AuGaHfO₃ (P-1); DFT-r2SCAN; crystallographic density Dx: 10.32 g/cc; energy relative to competing phases: 119 meV atom⁻¹; crystal binding energy relative to isolated atoms: 5.91 eV/atom; D(EF): 0.04 per eV per atom